According to MACE-MPA-0 (machine-learned potential), Sc2TiInO6 [#146] has a volume of 12 Å³/atom. According to GGA-PBEsol, K4H2O2BrCl [#6] (remark: without LO-TO splitting) has a highest zone-center phonon frequency of 3643 cm-1. At the r²SCAN level, Ti4Zn5Ga2 [#10] shows an electrons per atom (filled shells, Ga 4p) of 2.7 and a band centre from the Fermi level (filled shells, Ga 4p) of -3.59 eV. At the r²SCAN shifted to the HSE06 gap level, Ca7CoN6 [#60] shows a refractive index at long wavelengths of 2.46, an electronic permittivity of 6.06, a refractive index at 589 nm of 2.84, a birefringence at long wavelengths of 0.052, a birefringence at 589 nm of 0.159 and an onset of direct absorption at 1 per μm of 2.15 eV. According to r²SCAN, ZrZnGe [I4/mmm] has a states at the Fermi level of 0.36 per eV per atom. At the r²SCAN+rVV10 level, C14H14Cl4O [P-1] shows a field gradient Vzz (O) of -18.0 ×10²¹ V/m², a field gradient's asymmetry (O) of 0.33, a quadrupole coupling size (O) of 11.2 MHz and a highest NQR line (O) of 3.28 MHz. According to r²SCAN+rVV10, NpOI [P4/nmm] has a nearest neighbours (Np–O) of 2.33 Å and a nearest neighbours (Np–I) of 3.40 Å. According to r²SCAN+rVV10, Ni2Si(100) grown on bcc W(111), lattice match 4 has a work of separation of 5.49 J/m², a shortest distance across of 2.39 Å and a contact potential of 0.345 eV.